{"formula": "dimolybdenum nitride (Mo2N)", "sg": "R-3m", "xc": "r2SCAN", "elastic shear modulus [GPa]": 96.1, "Young's modulus E [GPa]": 262, "Poisson's ratio (μ)": 0.37, "mass per unit volume [g cm⁻³]": 9.53, "bulk modulus (K) [GPa]": 326, "universal anisotropic index": 1.3, "lab value": "Mo2N (cubic, Fm-3m): density = 9.46 g/cm³ (298 K); Mo2N (fcc, Fm-3m): Young's modulus = 401 GPa (film, nanoindentation); Mo2N (phase not stated): bulk modulus = 301 GPa"}
{"formula": "Ta3Ru", "sg": "Immm", "xc": "r2SCAN", "elastic shear modulus [GPa]": 94.5, "Young's modulus E [GPa]": 250, "Poisson's ratio (μ)": 0.32, "mass per unit volume [g cm⁻³]": 15.9, "bulk modulus (K) [GPa]": 238, "universal anisotropic index": 0.05}
{"formula": "CaMnIrP2", "sg": "I-4m2", "xc": "r2SCAN", "elastic shear modulus [GPa]": 65.7, "Young's modulus E [GPa]": 164, "Poisson's ratio (μ)": 0.25, "mass per unit volume [g cm⁻³]": 7.27, "bulk modulus (K) [GPa]": 109, "universal anisotropic index": 0.34}
{"formula": "Sr2CuO2Br", "sg": "R-3m", "xc": "r2SCAN", "elastic shear modulus [GPa]": 20.3, "Young's modulus E [GPa]": 54.0, "Poisson's ratio (μ)": 0.33, "mass per unit volume [g cm⁻³]": 4.36, "bulk modulus (K) [GPa]": 53.0, "universal anisotropic index": 0.48}